AlGa4BN6 (No. 146), +2% [0001] uniaxial strain, lateral dimensions fixed; PBEsol; lowest zone-center optical phonon frequency (negative if imaginary) 158.4 cm-1; mean electronic dielectric constant ε∞ 5.682; mean long-wavelength refractive index 2.384; extraordinary minus ordinary refractive index 0.093